| compound | symmetry | experiment | method | remark | result |
|---|---|---|---|---|---|
| TiBe₂CN | P3̄m1 | - | DFT (r2SCAN) | - | crystallographic density D_x 3.87 g/cc; formation energy ΔE_cp relative to the most competing phases 136 meV/atom; crystal binding energy relative to isolated atoms 5.81 eV/atom; DOS at the Fermi level 0.34 per eV per atom |
| LaPtAu | Imm2 | - | r2SCAN+rVV10 | - | formation energy per atom -0.96 eV/atom |
| defect chalcopyrite CdGa₂S₄ | - | a = 5.577, c = 10.08 Å (thiogallate) | DFT (PBEsol) | doubtful | c-axis length 10.18 Å |
| MgAl2S4 | Fd-3m | - | DFT (PBEsol) | - | formation energy per atom -1.23 eV/atom |